Computed values

Zn2Lu2O5 (No. 12) by DFT-r2SCAN => volume of the unit cell (18 atoms) 235.1 Å³
RhCo4Ti5 (No. 123) by DFT-r2SCAN => volume of the unit cell (Z = 1) 136.4 Å³